{"formula": "Ag2HgSiO4", "sg": "Fmm2", "case": "(010) surface, ending in half a plane of Ag over O", "xc": "r²SCAN", "change in distance of the outermost Ag atoms from the slab midplane on relaxation [Å]": -0.75}
{"formula": "(101̄0) hexagonal NiGe surface", "sg": "P6₃/mmc, no. 194", "case": "Ge termination above 2 Ni", "xc": "r²SCAN", "change in distance of the outermost Ge atoms from the slab midplane on relaxation [Å]": -0.24}